Simulation summary

We ran DFT (r2SCAN) on Ge₃La₃Ni₂ [Cmcm, no. 63] and found that its energy above hull (E_hull) is 16 meV per atom, its cohesive energy is 4.90 eV per atom, its electronic DOS g(E_F) is 0.46 per eV per atom, its band value of the electronic specific heat coefficient is 8.64 mJ/(mol K²) and its crystal density is 6.89 g/cm3. We ran DFT (r2SCAN) on CoPtRhV [Pmmm, no. 47] and found that its energy above hull (E_hull) is 13 meV per atom, its cohesive energy is 5.53 eV per atom, its electronic DOS g(E_F) is 0.68 per eV per atom, its band value of the electronic specific heat coefficient is 6.44 mJ/(mol K²), its crystal density is 12.69 g/cm3 and its E_form (SOC) is -0.393 eV per atom. We ran DFT (r2SCAN) on Fe₃Hf₄Mn [P4/mmm, no. 123] and found that its energy above hull (E_hull) is 80 meV per atom, its cohesive energy is 5.43 eV per atom, its electronic DOS g(E_F) is 0.56 per eV per atom, its band value of the electronic specific heat coefficient is 10.64 mJ/(mol K²), its crystal density is 12.26 g/cm3 and its E_form (SOC) is -0.113 eV per atom. We ran DFT (r2SCAN) on Hf₂Sb₃Zn [P4̄m2, no. 115] and found that its energy above hull (E_hull) is 0.0 meV per atom, its cohesive energy is 4.09 eV per atom, its electronic DOS g(E_F) is 0.45 per eV per atom, its band value of the electronic specific heat coefficient is 6.36 mJ/(mol K²), its crystal density is 9.86 g/cm3 and its E_form (SOC) is -0.454 eV per atom. We ran r2SCAN+rVV10 on Ag₄Cl₇Cs [Immm, no. 71] and found that its energy above hull (E_hull) is 16 meV per atom, its cohesive energy is 2.85 eV per atom, its electronic DOS g(E_F) is 0.53 per eV per atom, its band value of the electronic specific heat coefficient is 15.0 mJ/(mol K²) and its crystal density is 4.60 g/cm3. We ran DFT (r2SCAN) on B₆Np [Pm3̄m, no. 221] and found that its energy above hull (E_hull) is 0.0 meV per atom, its cohesive energy is 6.40 eV per atom, its electronic DOS g(E_F) is 0.25 per eV per atom, its band value of the electronic specific heat coefficient is 4.13 mJ/(mol K²), its crystal density is 7.25 g/cm3 and its E_form (SOC) is -0.436 eV per atom. When bcc Sn [Im3̄m, no. 229] is calculated with DFT (r2SCAN), the energy above hull (E_hull) is 246 meV per atom, the cohesive energy is 3.01 eV per atom, the electronic DOS g(E_F) is 0.55 per eV per atom, the band value of the electronic specific heat coefficient is 1.30 mJ/(mol K²), the crystal density is 7.35 g/cm3 and the E_form (SOC) is 0.251 eV per atom. When Sn (I41/amd) is measured, the cohesive energy is 303 kJ/mol (atomisation enthalpy) and the Sommerfeld coefficient is 1.8 mJ/(mol K²). When Sn (gray, Fd-3m) is measured, the formation enthalpy is -2.1 kJ/mol (298 K, relative to white Sn). When Sn (phase not stated) is measured, the density is 7.3 g/cm³ (293 K, higher of two allotrope values). We ran DFT (r2SCAN) on La₂Ni₄P₃Pd [P4̄m2, no. 115] and found that its energy above hull (E_hull) is 101 meV per atom, its cohesive energy is 4.98 eV per atom, its electronic DOS g(E_F) is 0.65 per eV per atom, its band value of the electronic specific heat coefficient is 15.2 mJ/(mol K²) and its crystal density is 7.50 g/cm3. We ran DFT (r2SCAN) on Cu₂ZnZr₃ [P4/mmm, no. 123] and found that its energy above hull (E_hull) is 43 meV per atom, its cohesive energy is 4.56 eV per atom, its electronic DOS g(E_F) is 0.70 per eV per atom, its band value of the electronic specific heat coefficient is 9.84 mJ/(mol K²) and its crystal density is 7.30 g/cm3. When Bi₂TeZr₃ [Cmcm, no. 63] is calculated with DFT (r2SCAN), the energy above hull (E_hull) is 2 meV per atom, the cohesive energy is 4.65 eV per atom, the electronic DOS g(E_F) is 0.16 per eV per atom, the band value of the electronic specific heat coefficient is 2.22 mJ/(mol K²), the crystal density is 9.15 g/cm3 and the E_form (SOC) is -0.634 eV per atom. When Ca₂Fe₇MnO₂₄Sr₆ [Cmm2, no. 35] is calculated with r2SCAN+U, the energy above hull (E_hull) is 19 meV per atom, the electronic DOS g(E_F) is 0.11 per eV per atom, the band value of the electronic specific heat coefficient is 10.4 mJ/(mol K²) and the crystal density is 5.31 g/cm3. When MnRh₂Sc [P4/mmm, no. 123] is calculated with DFT (r2SCAN), the energy above hull (E_hull) is 43 meV per atom, the cohesive energy is 5.29 eV per atom, the electronic DOS g(E_F) is 0.36 per eV per atom, the band value of the electronic specific heat coefficient is 3.36 mJ/(mol K²) and the crystal density is 8.30 g/cm3. When Hf₃In₃Rh₂ [P6̄2m, no. 189] is calculated with DFT (r2SCAN), the energy above hull (E_hull) is 0.0 meV per atom, the cohesive energy is 5.29 eV per atom, the electronic DOS g(E_F) is 0.38 per eV per atom, the band value of the electronic specific heat coefficient is 7.12 mJ/(mol K²), the crystal density is 11.5 g/cm3 and the E_form (SOC) is -0.646 eV per atom. We ran DFT (r2SCAN) on Ir₄Sc₇Y₃ [C2/m, no. 12] and found that its energy above hull (E_hull) is 107 meV per atom, its cohesive energy is 5.58 eV per atom, its electronic DOS g(E_F) is 1.14 per eV per atom, its band value of the electronic specific heat coefficient is 37.5 mJ/(mol K²), its crystal density is 7.21 g/cm3 and its E_form (SOC) is -0.649 eV per atom. We ran DFT (r2SCAN) on AlGaTi₄ [C2/m, no. 12] and found that its energy above hull (E_hull) is 59 meV per atom, its cohesive energy is 4.54 eV per atom, its electronic DOS g(E_F) is 0.47 per eV per atom, its band value of the electronic specific heat coefficient is 6.72 mJ/(mol K²) and its crystal density is 4.91 g/cm3. We ran DFT (r2SCAN) on BaIr₂Ni [R3m, no. 160] and found that its energy above hull (E_hull) is 65 meV per atom, its cohesive energy is 5.44 eV per atom, its electronic DOS g(E_F) is 0.65 per eV per atom, its band value of the electronic specific heat coefficient is 6.12 mJ/(mol K²), its crystal density is 10.65 g/cm3 and its E_form (SOC) is -0.211 eV per atom. When AuLaY [P4/nmm, no. 129] is calculated with DFT (r2SCAN), the energy above hull (E_hull) is 22 meV per atom, the cohesive energy is 4.47 eV per atom, the electronic DOS g(E_F) is 0.91 per eV per atom, the band value of the electronic specific heat coefficient is 6.48 mJ/(mol K²), the crystal density is 7.90 g/cm3 and the E_form (SOC) is -0.684 eV per atom. We ran DFT (r2SCAN) on CuFe₂Y₆ [Immm, no. 71] and found that its energy above hull (E_hull) is 100 meV per atom, its cohesive energy is 4.17 eV per atom, its electronic DOS g(E_F) is 0.99 per eV per atom, its band value of the electronic specific heat coefficient is 20.97 mJ/(mol K²) and its crystal density is 5.22 g/cm3. We ran DFT (r2SCAN) on Ca₈Pd₂Rh₃ [Cmmm, no. 65] and found that its energy above hull (E_hull) is 75 meV per atom, its cohesive energy is 3.55 eV per atom, its electronic DOS g(E_F) is 0.53 per eV per atom, its band value of the electronic specific heat coefficient is 16.4 mJ/(mol K²) and its crystal density is 4.19 g/cm3. When IrNi₃P₄Y₂ [P4̄m2, no. 115] is calculated with DFT (r2SCAN), the energy above hull (E_hull) is 87 meV per atom, the cohesive energy is 5.32 eV per atom, the electronic DOS g(E_F) is 0.41 per eV per atom, the band value of the electronic specific heat coefficient is 9.7 mJ/(mol K²), the crystal density is 7.60 g/cm3 and the E_form (SOC) is -1.034 eV per atom. We ran DFT (r2SCAN) on Ga₃InMg₃ [C2/m, no. 12] and found that its energy above hull (E_hull) is 114 meV per atom, its cohesive energy is 2.34 eV per atom, its electronic DOS g(E_F) is 0.37 per eV per atom, its band value of the electronic specific heat coefficient is 6.02 mJ/(mol K²) and its crystal density is 4.46 g/cm3. When Cu₂GaPd₃ [Cmmm, no. 65] is calculated with DFT (r2SCAN), the energy above hull (E_hull) is 14 meV per atom, the cohesive energy is 4.20 eV per atom, the electronic DOS g(E_F) is 0.27 per eV per atom, the band value of the electronic specific heat coefficient is 3.78 mJ/(mol K²) and the crystal density is 10.55 g/cm3. We ran DFT (r2SCAN) on Ba₂Ga₃Ni₄Sn [P4̄m2, no. 115] and found that its energy above hull (E_hull) is 205 meV per atom, its cohesive energy is 3.74 eV per atom, its electronic DOS g(E_F) is 0.61 per eV per atom, its band value of the electronic specific heat coefficient is 14.5 mJ/(mol K²), its crystal density is 7.00 g/cm3 and its E_form (SOC) is -0.296 eV per atom. We ran DFT (r2SCAN) on TaNbGaC [P63mc] and found that its energy above hull (E_hull) is 9 meV per atom, its cohesive energy is 6.80 eV per atom, its electronic DOS g(E_F) is 0.40 per eV per atom, its band value of the electronic specific heat coefficient is 3.76 mJ/(mol K²), its crystal density is 10.32 g/cm3 and its E_form (SOC) is -0.594 eV per atom. When N₄PdZr₆ [Cmcm, no. 63] is calculated with DFT (r2SCAN), the energy above hull (E_hull) is 21 meV per atom, the cohesive energy is 6.78 eV per atom, the electronic DOS g(E_F) is 0.37 per eV per atom, the band value of the electronic specific heat coefficient is 9.7 mJ/(mol K²) and the crystal density is 7.46 g/cm3. We ran DFT (r2SCAN) on Zr2PdC [Cmcm] and found that its energy above hull (E_hull) is 54 meV per atom, its cohesive energy is 6.58 eV per atom, its electronic DOS g(E_F) is 0.55 per eV per atom, its band value of the electronic specific heat coefficient is 5.20 mJ/(mol K²) and its crystal density is 7.79 g/cm3. We ran DFT (r2SCAN) on Ca₂Pd₅Si₃ [Ibam, no. 72] and found that its energy above hull (E_hull) is 58 meV per atom, its cohesive energy is 4.64 eV per atom, its electronic DOS g(E_F) is 0.38 per eV per atom, its band value of the electronic specific heat coefficient is 8.9 mJ/(mol K²) and its crystal density is 6.42 g/cm3. We ran DFT (r2SCAN) on FeNb₂P [P2₁/m, no. 11] and found that its energy above hull (E_hull) is 117 meV per atom, its cohesive energy is 5.81 eV per atom, its electronic DOS g(E_F) is 0.45 per eV per atom, its band value of the electronic specific heat coefficient is 4.20 mJ/(mol K²) and its crystal density is 7.68 g/cm3. When Pd₃Se₄ [R3̄m, no. 166] is calculated with r2SCAN+rVV10, the energy above hull (E_hull) is 67 meV per atom, the cohesive energy is 3.74 eV per atom, the electronic DOS g(E_F) is 0.36 per eV per atom, the band value of the electronic specific heat coefficient is 5.88 mJ/(mol K²) and the crystal density is 7.74 g/cm3. When BaSe₂Y [R3̄m, no. 166] is calculated with r2SCAN+rVV10, the energy above hull (E_hull) is 6 meV per atom, the cohesive energy is 5.21 eV per atom, the electronic DOS g(E_F) is 0.39 per eV per atom, the band value of the electronic specific heat coefficient is 3.68 mJ/(mol K²) and the crystal density is 5.57 g/cm3. We ran DFT (r2SCAN) on Co₁₉Ge₁₂ [P1, no. 1] and found that its energy above hull (E_hull) is 59 meV per atom, its cohesive energy is 4.42 eV per atom, its electronic DOS g(E_F) is 0.47 per eV per atom, its band value of the electronic specific heat coefficient is 34.4 mJ/(mol K²) and its crystal density is 8.67 g/cm3. We ran DFT (r2SCAN) on Ga₂InMg [P4/mmm, no. 123] and found that its energy above hull (E_hull) is 92 meV per atom, its cohesive energy is 2.47 eV per atom, its electronic DOS g(E_F) is 0.35 per eV per atom, its band value of the electronic specific heat coefficient is 3.32 mJ/(mol K²) and its crystal density is 5.77 g/cm3.